At the HSE06 + spin-orbit coupling level, holes in Ag2BeSnSe4 (I-42m) shows a highest power factor normalised by the relaxation time at 300 K of 14 ×10¹⁰ W/(m K² s), a highest power factor normalised by the relaxation time at 600 K of 38 ×10¹⁰ W/(m K² s) and a highest power factor normalised by the relaxation time at 900 K of 56 ×10¹⁰ W/(m K² s).
At the r2SCAN level, intermetallic Y₁₂Fe₆Sn (Im3̄) shows an ωp of 1.67 eV, a root-mean-square Fermi velocity of 1.71 ×10⁵ m/s, a resistivity–mean free path product (ρλ) of 33.2 ×10⁻¹⁶ Ω m² and a charge-current spin polarization Pj of 27 %.